First-principles data

r2SCAN+rVV10 and r2SCAN run on WMo2Te2Se4 [#156] finished: ⟨ε∞⟩ = 13.12
r2SCAN+rVV10 and r2SCAN run on Zn2Sn2As3P [#5] finished: ⟨ε∞⟩ = 12.64
r2SCAN+rVV10 and r2SCAN run on PdSeS [#19] finished: ⟨ε∞⟩ = 13.31